GGA-PBE gives CsCl-type RuTi a unit-cell volume (Z = 1) of 29.43 Å³.
PET-MAD-S 1.6 (machine-learned potential) predicts that RhPtZnIn [Pmmm] has a cell volume V (4 atoms) of 61.54 Å³.
rev-vdW-DF2 predicts that CdInPSe [R3m] has a conventional cell volume (hexagonal axes) of 336.0 Å³, a number of formula units Z of 3 and a volume per atom of 28.00 Å³.
PET-MAD-S 1.6 (machine-learned potential) predicts that Pb2ZnSSe2 [Cmc21] has a volume of the conventional unit cell of 681.2 Å³, a number of atoms in the cell of 24 and a volume per atom of 28.38 Å³.
r2SCAN+rVV10 predicts that TlBiHgTe3 [Cmcm] has a volume of the unit cell (Z = 4) of 784.3 Å³.
r²SCAN gives YAu2Si2 [I4/mmm] a conventional cell volume of 183.8 Å³ and a number of formula units Z of 2.
r2SCAN+rVV10 gives CsIn3Sb2Te2 [I-4m2] a unit cell volume of 597.4 Å³ and a number of atoms in the cell of 16.
GGA-PBE gives MgZnSe2 [Cm] a cell volume (16 atoms) of 412.4 Å³ and a volume per atom of 25.78 Å³.
r²SCAN gives Al5AsSb4 [Imm2] a unit cell volume of 560.8 Å³ and a number of formula units Z of 2.
r²SCAN gives Ba2ZnAsSb [P21/m] a volume of the conventional unit cell of 353.3 Å³ and a number of atoms in the cell of 10.
r²SCAN gives PbFCl-type EuIF a unit cell volume of 163.4 Å³ and a number of atoms in the cell of 6.
PET-OMAD-S+D3(BJ) (machine-learned potential) gives Ga4AlP3Sb2 [Cm] a conventional cell volume (20 atoms) of 447.8 Å³.
r2SCAN+rVV10 predicts that K3TlAs2 [Ibam] has a unit cell volume of 808.3 Å³, a number of formula units Z of 4 and a volume per atom of 33.68 Å³.
SevenNet-l3i5 (machine-learned potential) gives CdHgZn2Te4 [P-4m2] a cell volume of 263.7 Å³, a number of atoms in the cell of 8 and a volume per atom of 32.96 Å³.
GGA-PBEsol predicts that Zr4PtZn [C2/m] has a volume of the unit cell (12 atoms) of 234.7 Å³.
r2SCAN+rVV10 gives FrBiBr6 [R-3] a conventional cell volume (hexagonal axes, Z = 3) of 841.7 Å³.